At the Boltzmann equation in PET-MAD, on a structure that the potential relaxed and DFT didn't level, LiCaN (P213, cubic) (temperature: 300) shows a direction-averaged lattice thermal conductivity at room temperature from the phonon BTE with a machine-learning interatomic potential of 6.13 W/(m·K), a κ_L along the highest-κ_L direction (BTE, MLIP, 300 K) of 6.13 W/(m·K), a smallest principal value of the MLIP-based BTE lattice thermal conductivity tensor at room temperature of 6.13 W/(m·K), a κ_ph anisotropy ratio (max/min, 300 K, MLFF + BTE) of 1.00, a mean phonon thermal conductivity κ_ph at room temperature for isotopically pure material (Boltzmann transport, machine-learned force field) of 6.20 W/(m·K) and a mean frequency-normalised phonon linewidth at room temperature from MLIP-based Boltzmann transport of 2.17 %.